tetragonal ScAg4 (space group I4/m) was studied in r2SCAN+SOC, where its unit cell volume (Z = 2) equals 177.3 Å³. 1T-ZrS2 was studied in r2SCAN+rVV10, where its unit cell volume (3 atoms) equals 68.54 Å³.